Simulation summary

Task: estimate the PET-OMAD-S+D3(BJ) (machine-learned potential) result for Sc4GaN5 [I-4m2].
Answer: shear modulus (VRH average) 43.85 GPa, E_VRH 120.1 GPa, second-order elastic constant C11 238.2 GPa, second-order elastic constant C12 86.52 GPa, second-order elastic constant C13 136.8 GPa and second-order elastic constant C33 184.7 GPa

Task: estimate the SevenNet-l3i5 (machine-learned potential) result for LaIrRhPt3 [Imma].
Answer: shear modulus (VRH average) 66.11 GPa, E_VRH 177.3 GPa, Poisson's ratio (Hill) 0.341, speed of sound (longitudinal, polycrystalline) 4.258 km/s, transverse wave speed cT in a polycrystalline solid 2.092 km/s and Debye temperature from elastic wave velocities 263.6 K

Q: What does PET-OMat-S (machine-learned potential) give for MgLaNi2Bi2 [P-3m1]?
A: The shear modulus (VRH average) is 25.35 GPa, the E_VRH is 68.06 GPa, the second-order elastic constant C11 is 123.9 GPa, the second-order elastic constant C12 is 60.79 GPa, the second-order elastic constant C13 is 47.38 GPa and the second-order elastic constant C33 is 97.11 GPa.

Task: estimate the HSE06 result for TiGeO4 [I41/a].
Answer: shear modulus (VRH average) 48.54 GPa, E_VRH 135.1 GPa, second-order elastic constant C11 497.5 GPa, second-order elastic constant C12 194.4 GPa, second-order elastic constant C13 123.4 GPa and second-order elastic constant C33 204.3 GPa

Q: What does SevenNet-0 (machine-learned potential) give for Cr4BC [P4/mbm] (periodic 2/2 multilayer)?
A: The shear modulus (VRH average) is 101.5 GPa, the E_VRH is 278.0 GPa, the Poisson's ratio (Hill) is 0.369, the speed of sound (longitudinal, polycrystalline) is 8.335 km/s, the transverse wave speed cT in a polycrystalline solid is 3.794 km/s and the Debye temperature from elastic wave velocities is 610.8 K.

Q: What does PBEsol give for BiIn2FeO6 [R3] (remark: not the ground state)?
A: The shear modulus (VRH average) is 51.95 GPa, the E_VRH is 140.4 GPa, the second-order elastic constant C11 is 259.9 GPa, the second-order elastic constant C12 is 147.8 GPa, the second-order elastic constant C13 is 114.2 GPa and the second-order elastic constant C33 is 180.9 GPa.

Q: What does EAM (force field) give for Ag2Cu4Pt [Imm2]?
A: The shear modulus (VRH average) is 20.12 GPa, the E_VRH is 57.00 GPa, the Poisson's ratio (Hill) is 0.416, the speed of sound (longitudinal, polycrystalline) is 3.514 km/s, the transverse wave speed cT in a polycrystalline solid is 1.330 km/s and the Debye temperature from elastic wave velocities is 187.0 K.

Task: estimate the GFN1-xTB (tight binding) result for laitakarite (Bi4Se2S).
Answer: shear modulus (VRH average) 32.62 GPa, E_VRH 86.13 GPa, second-order elastic constant C11 135.3 GPa, second-order elastic constant C12 48.57 GPa, second-order elastic constant C13 68.80 GPa and second-order elastic constant C33 86.26 GPa